[MACE-MPA-0 (machine-learned potential)] BaSrHfZrO6 (P4_2/mmc): volume of the conventional unit cell = 296.4 Å³, number of formula units Z = 2, volume per atom = 14.82 Å³
[r²SCAN+D4] ScOCl (P4/nmm): volume of the conventional unit cell = 96.78 Å³, number of formula units Z = 2, volume per atom = 16.13 Å³
[DFT-r2SCAN] Zr4Ta3 (I4/mmm): volume of the conventional unit cell = 291.9 Å³, number of atoms in the cell = 14
[DFT-PBEsol] MnZn (Pm-3m): cell volume V = 25.42 Å³, number of atoms in the cell = 2
[MACE-MPA-0 (machine-learned potential)] BaCu2SnGe (I4mm): conventional cell volume = 225.3 Å³, number of atoms in the cell = 10
[PET-OMat-S (machine-learned potential)] Ir12NiRu3 (Immm): cell volume = 453.4 Å³, number of atoms in the cell = 32, volume per atom = 14.17 Å³
[r²SCAN+rVV10] Tl3PrY2Te6 (C2/m): unit cell volume (Z = 2) = 836.9 Å³
[MEAM (force field)] VPd (P4/nmm) (remark: doubtful: it relaxed to a cell whose proportions differ from the given one's by over 8%): unit cell volume (Z = 2) = 57.41 Å³, volume per atom = 14.35 Å³
[MACE-MPA-0 (machine-learned potential)] SmAuGa3 (I-4m2): unit cell volume = 198.5 Å³, number of formula units Z = 2
[DFT-r2SCAN] SnGe7 (Pmm2): unit cell volume = 194.0 Å³, number of formula units Z = 1
[DFT-r2SCAN] PbGe3C2 (P3m1): conventional cell volume (Z = 1) = 107.3 Å³, volume per atom = 17.88 Å³
[r²SCAN+rVV10] Ba2PdTiO5 (P4/mmm): conventional cell volume (Z = 1) = 126.2 Å³
[DFT-PBEsol] AgRh3 (Pm-3m): volume of the unit cell (Z = 1) = 56.94 Å³
[rev-vdW-DF2] Cs2Ta3I6Cl3 (C2/m): unit cell volume (Z = 4) = 1990 Å³, volume per atom = 35.54 Å³
[DFT-r2SCAN] Mg2AgAlTe4 (I-42m): unit cell volume (16 atoms) = 515.2 Å³, volume per atom = 32.20 Å³
[MACE-MPA-0+D3(BJ) (machine-learned potential)] InGa2Al3As2P4 (P1): cell volume (12 atoms) = 262.4 Å³
[PET-MAD-S 1.6 (machine-learned potential)] Mg2MoN2F (P-6m2): cell volume V (Z = 1) = 67.11 Å³, volume per atom = 11.18 Å³
[DFT-HSE06] V3Mn2Pd (P4/mmm): volume of the conventional unit cell (6 atoms) = 74.13 Å³
[DFT-PBEsol] GaSb3N4 (P-43m): unit cell volume (Z = 1) = 131.0 Å³
[MACE-MPA-0 (machine-learned potential)] TiAu3 (I4/mmm): cell volume (Z = 2) = 139.2 Å³
[DFT-r2SCAN] AlTaO4 (P21/c): unit cell volume (Z = 2) = 124.2 Å³, volume per atom = 10.35 Å³
[rev-vdW-DF2] 3R-MoSe2 (R3m): conventional cell volume (hexagonal axes, 9 atoms) = 184.9 Å³, volume per atom = 20.55 Å³
[DFT-r2SCAN] Mo3Pd2N (P4132): unit cell volume = 317.8 Å³, number of formula units Z = 4
[r²SCAN+rVV10] Se11S (C2): conventional cell volume = 1280 Å³, number of atoms in the cell = 48
[DFT-HSE06] Mg2Hg4Se5S (Cm): volume of the conventional unit cell (24 atoms) = 665.7 Å³
[DFT-PBEsol] LiInCo4Se8 (F-43m): cell volume = 1063 Å³, number of atoms in the cell = 56
[r²SCAN-L] Ru3RhAl4 (Cmmm): cell volume V (16 atoms) = 213.9 Å³
[LAK] Sr2TiMoO6 (Fm-3m): cell volume V (Z = 4) = 504.8 Å³
[r²SCAN+rVV10] Zr2NbGe2 (P4/mbm): conventional cell volume (Z = 2) = 183.5 Å³, volume per atom = 18.35 Å³
[DFT-PBEsol] Nb4Cr4CN3 (Amm2): cell volume (Z = 2) = 263.6 Å³
[r²SCAN+rVV10] Na2NpBr6 (P42/mnm): conventional cell volume (Z = 2) = 585.5 Å³
[DFT-r2SCAN] K2BaAg2(CN)4 (I-4m2): unit-cell volume (26 atoms) = 597.5 Å³